Calculated properties

[vdW-DF-cx] B2 MnZn: volume of the unit cell (2 atoms) = 26.16 Å³
[r2SCAN] monoclinic Sc₂NbSiO₇ (Cm): volume of the unit cell (22 atoms) = 280.2 Å³, volume per atom = 12.74 Å³
[r2SCAN+U] NiCr2ZrO6 (P-1): volume of the unit cell (Z = 2) = 215.6 Å³, volume per atom = 10.78 Å³
[PET-MAD-S 1.6 (machine-learned potential)] tetragonal BaZn₂PAs (P4mm): volume of the unit cell (5 atoms) = 130.0 Å³, volume per atom = 26.01 Å³
[SevenNet-0 (machine-learned potential)] R-Nb₂O₅: volume of the unit cell (14 atoms) = 205.7 Å³, volume per atom = 14.70 Å³
[rev-vdW-DF2] CoCuC8N12 (Cmmm) (remark: not the ground state): volume of the unit cell (Z = 2) = 645.2 Å³
[B1WC] β-cristobalite AlPO₄: volume of the unit cell = 416.6 Å³, number of atoms in the cell = 24
[r2SCAN] trigonal Mn₂Ga₃ (P3̄m1): volume of the unit cell = 79.85 Å³, number of atoms in the cell = 5, volume per atom = 15.97 Å³
[r2SCAN] Zr3Au2Ga (P4/mmm): volume of the unit cell (Z = 1) = 114.7 Å³
[r2SCAN+rVV10] rhombohedral NaSbTe₂ (R3̄m): volume of the unit cell (hexagonal axes) = 372.1 Å³, number of atoms in the cell = 12, volume per atom = 31.01 Å³
[r2SCAN] rhombohedral CuZnS₂ (R3m): volume of the unit cell (hexagonal axes) = 653.8 Å³, number of formula units Z = 9, volume per atom = 18.16 Å³
[r2SCAN+U] Na2FeTeO6 (C2): volume of the unit cell = 493.2 Å³, number of formula units Z = 4
[PBE] rhombohedral MgSnN₂ (R3m): volume of the unit cell (hexagonal axes) = 173.8 Å³, number of formula units Z = 3
[PBEsol] hafnon (HfSiO₄): volume of the unit cell = 256.6 Å³, number of formula units Z = 4, volume per atom = 10.69 Å³
[r2SCAN] orthorhombic RuPd₂Pt₆ (Immm): volume of the unit cell = 270.8 Å³, number of formula units Z = 2, volume per atom = 15.04 Å³
[r2SCAN+rVV10] monoclinic PdTi₂Se₆ (C2/m): volume of the unit cell = 395.1 Å³, number of atoms in the cell = 18
[r2SCAN] tetragonal Sc₂Ir₅BeB₂ (P4/mbm): volume of the unit cell (Z = 2) = 253.6 Å³
[MACE-MPA-0 (machine-learned potential)] orthorhombic AlAg (Pmma): volume of the unit cell (4 atoms) = 66.65 Å³
[HSE06] CaB6 (Pm-3m): volume of the unit cell (Z = 1) = 70.71 Å³
[SevenNet-0 (machine-learned potential)] LaAg3O4 (Pm-3n): volume of the unit cell (16 atoms) = 233.1 Å³, volume per atom = 14.57 Å³
[r2SCAN+rVV10] orthorhombic CsMgAuS₂ (Cmme): volume of the unit cell = 530.2 Å³, number of formula units Z = 4
[r2SCANh+SOC] rhombohedral Pb₃CdS₂Se₂ (R3m): volume of the unit cell (hexagonal axes, Z = 3) = 633.8 Å³, volume per atom = 26.41 Å³
[r2SCAN] orthorhombic ScFeSi (Pnma): volume of the unit cell (Z = 4) = 184.6 Å³
[PET-OMAD-S (machine-learned potential)] Ag2HgGeSe4 (I-42m): volume of the unit cell = 340.3 Å³, number of atoms in the cell = 16